DFT results

r2SCAN run on CaSiO3 (space group C2/c) finished: density = 3.09 g/cm3, formation energy with respect to competing phases = 41 meV atom⁻¹, energy of cohesion = 6.29 eV per atom; vs measured: CaSiO3 (wollastonite 1A, P-1): density 2.9 g/cm³ (X-ray density)
r2SCAN+rVV10 run on melt-quenched amorphous Ag17As33S50 (remark: a learned potential made the glass) finished: density = 4.258 g/cm3, elastic modulus = 27.932 GPa, mean coordination number = 3.160, bond length averaged over all bonds = 2.446 Å, energy of formation from the elements = -0.059 eV per atom
r2SCAN run on Sc2Mg3Os (space group P4/mmm) finished: density = 4.66 g/cm3, formation energy with respect to competing phases = -4 meV atom⁻¹, energy of cohesion = 3.79 eV per atom, DOS at the Fermi level = 0.38 per eV per atom
r2SCAN run on HgBe4S3Se2 (space group Imm2) finished: density = 4.642 g/cm3, average nearest-neighbor distance = 2.206 Å, unit-cell edge length a = 3.627 Å, b lattice parameter = 3.627 Å, c-axis length = 26.68 Å, ⟨d⟩ from the Be site to its 4 NNs = 2.189 Å
r2SCAN+rVV10 run on C3H6MoN2O6 (space group P21/m), at p = 4.5 GPa finished: density = 2.744 g/cm3, average nearest-neighbor distance = 1.217 Å, minimum distance from H to its nearest neighbors = 0.978 Å, maximum distance from H to its first-shell neighbors = 1.077 Å, relative volume change = -14.86 %
r2SCAN run on Li2UMo2O10 (space group P-1) finished: density = 4.40 g/cm3, formation energy with respect to competing phases = -2 meV atom⁻¹, energy of cohesion = 5.73 eV per atom
r2SCAN+rVV10 run on amorphous Ta60Zr32Ba8 oxide (remark: a learned potential made the glass) finished: density = 7.13 g/cm3
r2SCAN+rVV10 run on SnIr2Te2S (space group P21) finished: density = 10.67 g/cm3, formation energy with respect to competing phases = -2 meV atom⁻¹, energy of cohesion = 4.85 eV per atom
r2SCAN run on U2Ru2Sn (space group P4/mbm) finished: density = 13.1 g/cm3
r2SCAN+rVV10 run on melt-quenched amorphous Si18Sb21S61 (remark: a learned potential made the glass) finished: density = 2.95 g/cm3
r2SCAN run on GaBN2 (space group R3m) finished: density = 5.219 g/cm3, average nearest-neighbor distance = 1.670 Å, unit-cell edge length a = 2.893 Å, c-axis length = 28.59 Å, average first-shell bond length around the N site = 1.764 Å
r2SCAN run on YZr5O12 (space group P1) finished: density = 5.77 g/cm3, formation energy with respect to competing phases = 87 meV atom⁻¹, energy of cohesion = 7.29 eV per atom
r2SCAN+rVV10 run on melt-quenched amorphous 41.8SnO2·34.1ZnO·9.9In2O3·14.3GeO2 (remark: a learned potential made the glass) finished: density = 6.067 g/cm3, elastic modulus = 108 GPa, average cation coordination number = 5.24, bond length averaged over all bonds = 2.036 Å, energy of formation from the elements = -1.72 eV per atom
r2SCAN run on NaAlSi (space group P4/nmm) finished: density = 2.11 g/cm3, formation energy with respect to competing phases = -103 meV atom⁻¹, energy of cohesion = 3.27 eV per atom, DOS at the Fermi level = 0.13 per eV per atom
r2SCAN run on NiGaSe2 (space group Pmn21) finished: density = 5.682 g/cm3, average nearest-neighbor distance = 2.333 Å
r2SCAN+rVV10 run on Mn5GePo3 (space group P4/nmm) finished: density = 6.94 g/cm3, formation energy with respect to competing phases = 29 meV atom⁻¹, energy of cohesion = 3.45 eV per atom